Task: estimate the r²SCAN with HSE06 band edges result for TaB in contact with BAs(001) (remark: this method failed its lab check).
Answer: φBn 1.00 eV and φBp 0.76 eV

Q: What does DFT-r2SCAN give for TaBO4 (I41/amd) (for T = 600 K)?
A: The phononic part of the thermal conductivity is 19 W/(m·K), the lattice contribution to thermal conductivity in the isotopically pure limit is 19 W/(m·K), the lattice thermal conductivity including grain-boundary scattering (100 nm grains) is 11 W/(m·K), the phononic thermal diffusivity is 4.7 mm²/s, the isochoric heat capacity per unit volume is 3.98 MJ/(m³ K) and the anharmonic phonon line width in % of frequency (heat-capacity-weighted average) is 1.6.

Q: What does DFT-HSE06 give for Sr2Mo2O5N (Pmmm)?
A: The maximum absolute local magnetic moment on Mo (atomic-sphere integration) is 0.80 μB.

Q: What does DFT-HSE06 give for CsRbGeBr4 (I4mm)?
A: The calculated band gap is 1.64 eV.

Q: What does r²SCAN with spin–orbit coupling give for BaCaTa2O7 (Immm)?
A: The hole-band spin splitting is 0.00 meV, the k-linear spin-splitting coefficient of the valence band is 0.00 eV Å, the magnitude of the conduction-band spin splitting is 0.00 meV and the spin-splitting parameter α of the conduction band is 0.00 eV Å.

Q: What does r²SCAN+rVV10 with HSE06 band edges give for I-4 ZnIn2Te4(100) on C2/m As2Te3(201)?
A: The hole barrier from ZnIn2Te4 into As2Te3 is -0.23 eV and the electron barrier from As2Te3 into ZnIn2Te4 is 0.55 eV.

Q: What does DFT-PBEsol give for NaS (P-1)?
A: The static εr is 7.0.

Task: estimate the PBEsol+D3(BJ) result for SrAl2S2Se2 (Cccm).
Answer: formation energy from the elements -1.46 eV per atom

Task: estimate the r²SCAN+rVV10 with HSE06 band edges result for P21/m HfSe3(001) on I-42d CuAlS2(110).
Answer: hole barrier from HfSe3 into CuAlS2 0.584 eV and electron barrier from CuAlS2 into HfSe3 -1.72 eV

Q: What does DFT-HSE06 give for the Si_As defect in BaAs2O6 (C2/c) (Wyckoff position 4e at (0, 0.53, 0.25)) (remark: further charges may be stable)?
A: The acceptor level (0/1-) above Ev is 0.88 eV and the acceptor level (0/1-) below Ec is 4.12 eV.

Task: estimate the DFT-r2SCAN result for Ba5P (P4/mmm).
Answer: total magnetic moment per atom 0.00 Bohr magnetons per atom

Q: What does r²SCAN+rVV10 give for Tl4Ta2S11 (P-1)?
A: The B/G ratio is 3.11, the speed of sound (longitudinal) is 2.36 km s⁻¹, the transverse elastic wave velocity vt is 1.12 km s⁻¹, the Debye velocity is 1.26 km s⁻¹, the Debye temp. is 128 K and the glass limit of κ_lat is 0.30 W/(m·K).

Task: estimate the r²SCAN+rVV10 with HSE06 band edges result for the C_P defect in GeP2 (Pbam) (4h position, fractional coordinates 0.05, 0.9, 0.5).
Answer: emission linewidth at 300 K for electron capture by the 0 charge state 0.30 eV

Task: estimate the DFT-r2SCAN result for the (100) Ba4Ta25O40 surface (P2/m).
Answer: surface energy per unit area 1.09 J/m2

Task: estimate the DFT-r2SCAN result for GaAl2P3 (P3m1).
Answer: lowest optical phonon frequency at Γ (imaginary shown as negative) 87.36 cm^-1, isotropic average of the lattice thermal conductivity tensor at 300 K 53.27 W/(m·K), κL perpendicular to c at 300 K 61.13 W/(m·K), c-axis lattice thermal conductivity at 300 K 37.57 W/(m·K) and κl,avg (300 K, no isotope scattering) 54.48 W/(m·K)

Task: estimate the DFT-r2SCAN result for Mg2Ta2O7 (P-1).
Answer: electron effective mass in a direction tilted 11 degrees from the c axis 0.95 m0, electron effective mass along an axis tilted 17 degrees from [1−10] 2.1 m0 and electron effective mass along an axis tilted 23 degrees from [110] 5.6 m0

Q: What does r²SCAN+rVV10 give for rock salt-structured TaN(001) covered by CuZn(110)?
A: The Young contact angle θY is 69 degrees and the interfacial spacing d is 2.08 angstrom.

Q: What does DFT-HSE06 give for Cs2RuO2F4 (C2/m)?
A: The calculated band gap is 3.10 eV.

Task: estimate the HSE06+D3 result for C2INO (P-1).
Answer: calculated band gap 3.56 eV

Q: What does DFT-r2SCAN give for Y4Al4O11 (Pm)?
A: The nb is 2.090, the index of refraction (polarization at polar angle 35° from z, azimuth 180° from x) is 2.153 and the index of refraction (polarization at polar angle 55° from z, azimuth 0° from x) is 2.222.

Q: What does DFT-r2SCAN give for Ti2GaAl5 (Pbam)?
A: The principal EFG component Vzz at the Ti site is -0.56 ×10²¹ V/m², the Ti quadrupolar asymmetry parameter ηQ is 0.10, the Ti quadrupolar coupling magnitude is 3.34 MHz, the highest ν_NQR(Ti) is 0.715 MHz, the principal EFG component Vzz at the Ga site is 4.97 ×10²¹ V/m² and the Ga quadrupolar asymmetry parameter ηQ is 0.03.

Task: estimate the r²SCAN+U result for BaWF6 (C2/m).
Answer: average QTAIM charge of Ba 1.79 e, average QTAIM charge of W 2.74 e and average QTAIM charge of F -0.75 e

Q: What does DFT-r2SCAN give for Ba2YB18 (P4/mmm)?
A: The first-neighbor distance r(B–B) is 1.63 angstrom, the closest Y–B contact distance is 3.05 angstrom and the closest Ba–B contact distance is 3.09 angstrom.

Task: estimate the DFT-r2SCAN result for NaLiMgSi (F-43m).
Answer: electron band mass 0.26 m0